First-principles data

crystal; symmetry; functional; remark; result
triclinic InGa2Al3As4P2; P1; GFN1-xTB (tight binding); -; "volume of the unit cell 272.0 Å³; number of formula units Z 1"
Al3MoO6; R-3; r2SCAN+U; -; "volume of the unit cell (hexagonal axes) 557.4 Å³; number of atoms in the cell 60; volume per atom 9.290 Å³"
rhombohedral TiMoN; R3m; PET-OMat-S (machine-learned potential); -; "volume of the unit cell (hexagonal axes) 111.4 Å³; number of atoms in the cell 9; volume per atom 12.38 Å³"
β-magnesium hydride; Pa-3; PET-OMat-S (machine-learned potential); -; volume of the unit cell (Z = 4) 112.5 Å³
CuAu-ordered CuInS2; P-4m2; LAK; -; "volume of the unit cell 88.82 Å³; number of atoms in the cell 4"
tetragonal iron thiogallate (FeGa2S4); P-42m; SCAN+rVV10; not the ground state; "volume of the unit cell 143.8 Å³; number of atoms in the cell 7"
tetragonal VCo4Zn3; I4/mmm; r2SCAN meta-GGA; -; volume of the unit cell (Z = 2) 187.8 Å³
rhombohedral RbK2Ag3Sb2; R-3m; r2SCAN-L; -; volume of the unit cell (hexagonal axes, Z = 3) 763.2 Å³
tetragonal NaLi3Be4Sb4; I4mm; DFT (PBEsol); -; "volume of the unit cell 447.4 Å³; number of atoms in the cell 24"
rhombohedral Hf5W2; R-3m; HISS; -; volume of the unit cell (hexagonal axes, Z = 3) 434.4 Å³
orthorhombic ZrVTi2Si4; Pmm2; r2SCAN meta-GGA; -; volume of the unit cell (8 atoms) 123.2 Å³
InAlN2; P-6m2; PET-OMAD-S+D3(BJ) (machine-learned potential); -; volume of the unit cell (4 atoms) 49.33 Å³